Simulation summary

formula; space group; functional; result
IrRh2Ni2; R-3m, #166; DFT-r2SCAN; "Ni-site μ_spin magnitude (incl. SOC) 0.92 μB; Rh-site μ_spin magnitude (incl. SOC) 0.31 μB"
Au2NiSc8; C2/m, #12; DFT-r2SCAN; "Ni-site μ_spin magnitude (incl. SOC) 0.53 μB; total spin mag. moment incl. SO coupling 2.02 μB per formula unit"
U3NaCs3S8; R-3m, #166; r2SCAN+rVV10; "U-site μ_spin magnitude (incl. SOC) 1.78 μB; total spin mag. moment incl. SO coupling 5.66 μB per formula unit"
Co4TaZr; F-43m, #216; DFT-r2SCAN; "Zr-site μ_spin magnitude (incl. SOC) 0.17 μB; Co-site μ_spin magnitude (incl. SOC) 1.42 μB; total spin mag. moment incl. SO coupling 4.83 μB per formula unit"
Ag2NaICl8; P2/m, #10; r2SCAN+rVV10; Ag-site μ_spin magnitude (incl. SOC) 0.36 μB
MnY6Sb2; P-62m, #189; r2SCAN+rVV10; "Y-site μ_spin magnitude (incl. SOC) 0.38 μB; Mn-site μ_spin magnitude (incl. SOC) 3.85 μB; total spin mag. moment incl. SO coupling 1.37 μB per formula unit"
OsNa3Cl8; C222, #21; r2SCAN+rVV10; Os-site μ_spin magnitude (incl. SOC) 1.52 μB
CaBiOsO6; P-31c; DFT-r2SCAN; "Os-site μ_spin magnitude (incl. SOC) 0.48 μB; total spin mag. moment incl. SO coupling 0.91 μB per formula unit"